C₉H₉N₃O₂ (space group #2) by r2SCAN+rVV10 -> me* (DOS) 6.9 mₑ, effective density of states for electrons at T = 300 K 4.6e+20 cm⁻³, splitting between the lowest and second-lowest conduction bands 0.11 eV, hole effective mass mh* 14 mₑ, effective hole mass for density of states calculations 12 mₑ, effective density of states at the valence band edge at 300 K 1.1e+21 cm⁻³
ThSe₃ (space group #11) by r2SCAN+SOC -> valence-band spin splitting Δv 0.00 meV, valence-band spin-splitting coefficient α 0.00 eV Å, spin-orbit-induced spin splitting in the conduction band 0.00 meV, conduction band spin splitting parameter αc 0.00 eV Å
melt-quenched amorphous niobium hafnium tantalum oxide (Hf/(Nb+Hf+Ta) = 0.44, Ta/(Nb+Hf+Ta) = 0.11) by r2SCAN (remark: a learned potential made the glass) -> low-frequency dielectric constant 19.2
ZnCN₂ (space group #166) by r2SCAN -> max. phonon frequency 2252 cm^-1, highest LO phonon frequency at Γ 2247 cm^-1, mean vibrational frequency 543 cm^-1, Debye temperature from the mean phonon frequency 1043 K, widest phononic band gap 650 cm^-1, ZPVE 101.1 meV per atom
ordered In₀.₂Al₀.₈P₀.₂As₀.₈ (space group #44), neutral H interstitial (Hᵢ), 50-atom cell, from the pure elements by LDA (remark: doubtful: it includes the strain energy of another functional's geometry) -> formation enthalpy 1.41 eV
MgSb2O4 (space group P42/mbc), F on O's site, site 8h at 0.13 0.4 0 by HSE06 -> ε(+/0) − Ev 3.09 eV, Ec − ε(+/0) 0.33 eV, ε(0/-) − Ev 3.34 eV, Ec − ε(0/-) 0.08 eV
Nb₃Se₄ (space group #176) by r2SCAN -> ωp (E ∥ a) 0.56 eV, plasma energy along the c axis 2.9 eV
Cr2Rh9Cu (space group P4/mmm) by r2SCAN -> enthalpy of formation -0.08 eV/atom
Ba(N₃)₂ (space group #11) by PBE -> calculated minimum direct band gap 3.85 eV
Na₄PaF₁₀ (space group #83) by r2SCAN -> energy above the convex hull 20 meV per atom, cohesive energy (E_coh) 4.56 eV/atom, ρ 4.25 g/cm3, ΔEf with SOC -3.273 eV/atom
Mg3SbN (space group Pm-3m) by r2SCAN -> ρ 4.23 g/cm3, energy relative to the most stable decomposition products -37 meV per atom, cohesive energy (E_coh) 3.25 eV/atom
WFe₄Ir (space group #216) by r2SCAN -> N(EF) 0.64 per eV per atom
HgAsO₃ (space group #162) by r2SCAN -> max. phonon frequency 762 cm^-1, highest LO phonon frequency at Γ 754 cm^-1, mean vibrational frequency 378 cm^-1, Debye temperature from the mean phonon frequency 724 K, widest phononic band gap 37 cm^-1, ZPVE 70.2 meV per atom
Ti₃S₃Se₂Te (space group #156), on the lattice of Mo3S3Se2Te by rVV10+SOC -> density of states within about 0.2 eV of the Fermi energy 0.751 states/eV per atom
Hf₂ON₂ (space group #1) by r2SCAN -> average atomic basin volume of hafnium from Bader analysis 10.4 Å³, average atomic basin volume of oxygen from Bader analysis 12.2 Å³, average atomic basin volume of nitrogen from Bader analysis 13.0 Å³
Nb4FeNi (space group P4/mcc) by r2SCAN -> intraband plasma frequency 3.07 eV, root-mean-square Fermi velocity 2.48 ×10⁵ m/s, ρ·λ 14.4 ×10⁻¹⁶ Ω m², minimum plasma energy ħω_p 2.98 eV, largest principal plasma frequency 3.25 eV, ρλ product along the best axis 12.9 ×10⁻¹⁶ Ω m²